First-principles data

| Formula | Symmetry | System | Theory | Remark | Result |
|---|---|---|---|---|---|
| TiErGe (100) surface | P4/nmm, No. 129 | outermost layer TiErGe, subsurface TiErGe | r²SCAN | 4f moments left out | local moment on the titanium atoms nearest the surface 0.88 Bohr magnetons |
| RhSi3P2 | P1, No. 1 | - | r²SCAN | - | single-crystal elastic constant C45 -12.6 GPa; single-crystal elastic constant C46 -19.0 GPa; single-crystal elastic constant C56 1.1 GPa |
| Al8Mn4Th | I4/mmm, No. 139 | - | r²SCAN | - | magnetic moment 0.00 μ_B/atom |
| CdNaPS4 | I-4, No. 82 | - | MACE-MPA-0 (machine-learned potential) | without LO-TO splitting | highest optical phonon frequency at Γ 490 cm-1 |
| AgGeF6 | P-1, No. 2 | - | r²SCAN | - | magnetic moment 0.00 μ_B/atom |
| Co4Nb2Ta2Si3Ge | I-42m, No. 121 | - | WC | doubtful | hole conductivity effective mass (directional harmonic mean) 0.605 m_e |
| GaRhCaGe2 | I-4m2, No. 119 | - | r²SCAN | - | unscreened Drude ħω_p 3.97 eV; minimum unscreened plasma energy over polarizations 3.20 eV; lowest bulk plasmon energy 15.31 eV; opaque-surface solar absorptance α_sol 46 %; luminous transmittance of a 10 nm thick film 26 %; width of the hyperbolic frequency range 0.00 eV |
| Co25Ba6S27 | P-1, No. 2 | - | r²SCAN | - | shortest Co–S distance 2.23 Å; shortest Ba–S distance 3.09 Å |
| Al8Co2Fe | Immm, No. 71 | - | r²SCAN | - | mean Bader basin volume V_Bader of Fe 20.9 Å³; mean Bader basin volume V_Bader of Co 27.1 Å³; mean Bader basin volume V_Bader of Al 9.3 Å³ |
| Pt5MnSc4 | P4/mmm, No. 123 | - | r²SCAN + SOC | - | magnetocrystalline anisotropy K -1.46 MJ/m³; magnetocrystalline anisotropy energy -1.6 meV per magnetic atom; spin part of the magnetisation 0.32 T |
| Sr3Cu2O5 | Immm | (110) surface, ending in half a plane of O over Sr3Cu2O3, from the bulk band edges | r²SCAN | - | E_vac − E_VBM 4.50 eV |
| Zn2Rh3Mg3B | P-62m, No. 189 | - | r²SCAN | - | zz component of the Zn electric-field-gradient tensor in its principal axis system 9.36 ×10²¹ V/m²; (V_xx − V_yy)/V_zz at the Zn site 0.00; magnitude of e²qQ/h at the Zn site 27.6 MHz; position of the highest-frequency peak in the zinc NQR spectrum 8.29 MHz; zz component of the B electric-field-gradient tensor in its principal axis system -0.14 ×10²¹ V/m²; (V_xx − V_yy)/V_zz at the B site 0.00 |